Within TM, Co3PtAl2 (space group Cm) (remark: another spin order may be lower) is found to have a magnetic moment of 2.9 μB per formula unit.